[hybrid DFT (HSE06)] Na2Ca3HfO6 in #12: computed band gap = 5.66 eV
[a dielectric-dependent hybrid + SOC] KNb0.25Sb0.75O3/CaSnO3 on CaSnO3(001) (remark: this method failed a lab check: barrier for electrons): conduction-band offset (second layer minus the first layer) = 1.322 eV
[DFT (r2SCAN)] Cu2ZrSi in #63: Drude plasma frequency = 3.37 eV, r.m.s. Fermi speed = 4.32 ×10⁵ m/s, electrical resistivity times electron MFP = 20.4 ×10⁻¹⁶ Ω m², lowest Drude plasma frequency = 2.92 eV, maximum Drude plasma frequency = 3.86 eV, ρλ along the most favorable axis = 16.2 ×10⁻¹⁶ Ω m²
[DFT (r2SCAN)] BaIn2Sn6 in #71: Ba 5p orbital occupancy per atom = 6.0, barycentre of the filled part of the Ba 5p band referenced to the Fermi energy = -14.56 eV, In 5s orbital occupancy per atom = 1.5, barycentre of the filled part of the In 5s band referenced to the Fermi energy = -4.37 eV, In 5p orbital occupancy per atom = 1.6, barycentre of the filled part of the In 5p band referenced to the Fermi energy = -3.98 eV
[DFT (r2SCAN)] Gd3CuGeS7 in #173, at 300 kelvin: lattice thermal conductivity κL = 2.1 W/(m·K), isotopically pure lattice thermal conductivity = 2.1 W/(m·K), lattice thermal conductivity including grain-boundary scattering (100 nm grains) = 1.4 W/(m·K), lattice component of thermal diffusivity = 1.2 mm²/s, constant-volume heat capacity = 1.81 MJ/(m³ K), anharmonic linewidth/frequency (heat-capacity-weighted, %) = 1.7
[r2SCAN+rVV10] Y4MnSe7 in #8: hole effective mass at 2° from the normal to the ab plane = 0.47 m_e, valence-band hole effective mass at an angle of 2° to a = 1.9 m_e, hole effective mass along [010] = 3.0 m_e
[DFT (r2SCAN)] GaAl3BP5 in #160, (10-10) in-plane biaxial strain of +0.5%: computed minimum direct band gap = 1.264 eV
[r2SCAN+U] CoGa2TeO8 in Cmmm: average cobalt spin moment with its induced spin polarisation included = 1 Bohr magnetons